## Nb-doped Cu at 500 K
DFT-r2SCAN results
ΔG_seg (bulk → GB): -0.722 eV
segregation energy at the most favorable site: -0.826 eV
volume increase per atom of solute in solid solution: 8.153 Å^3

## Na-doped Cu at 600 K
DFT-r2SCAN results
ΔG_seg (bulk → GB): -0.753 eV
segregation energy at the most favorable site: -0.889 eV
volume increase per atom of solute in solid solution: 7.10 Å^3